{"compound": "epsilon-HfH2", "space_group": "I4/mmm, tetragonal", "method": "DFT-r2SCAN", "reflectance (λ = 450 nm) [%]": 46, "reflectance (λ = 550 nm) [%]": 49, "reflectance (λ = 633 nm) [%]": 51, "reflectance (λ = 650 nm) [%]": 52}
{"compound": "OsPr6Cs4I13", "space_group": "C2/m, monoclinic", "method": "r2SCAN+rVV10 shifted to the HSE06 gap", "remark": "4f levels left out", "calculated onset energy in excess of the band gap Eg [eV]": 0.14, "direct-transition absorption onset at α = 10 × 10⁴ cm⁻¹ [eV]": 0.65, "absorption coefficient at 589 nm from direct transitions [per μm]": 4.8, "ideal solar conversion efficiency of a 0.5 micron thick PV cell without phonon-assisted absorption [%]": 6.3}
{"compound": "Nb2Se3", "space_group": "P63/mmc", "method": "r2SCAN+rVV10", "sliding energy barrier [meV/Å^2]": 1.65, "interlayer slip barrier (harder-to-shear interface if there are two) [meV/Å^2]": 1.65}
{"compound": "alpha-Al2O3", "system": "C–La defect pair (C_Al–La_Al)", "method": "DFT-HSE06", "remark": "C_Al–La_Al(-5) can rearrange into a lower defect; C_Al–La_Al(-5) has rearranged away from the named sites; the host may rearrange around C_Al–La_Al(-5); C_Al–La_Al(-5) may not be converged", "total magnetization for charge state q = -5 [μB]": 0}
{"compound": "MoZrSb4", "space_group": "Cm, monoclinic", "method": "DFT-r2SCAN", "formation energy per atom [eV/atom]": -0.30}
{"compound": "MoCeF6", "space_group": "Fm-3m, cubic", "method": "r2SCAN+U", "formation energy per atom [eV/atom]": -3.53}
{"compound": "In2Au3Ag2", "space_group": "C2/m, monoclinic", "method": "DFT-r2SCAN", "ε′(633 nm)": -24, "ε2 at 633 nm": 17}
{"compound": "Cs2Sn2O3", "space_group": "I213", "method": "r2SCAN+rVV10", "formation energy per atom [eV/atom]": -1.63}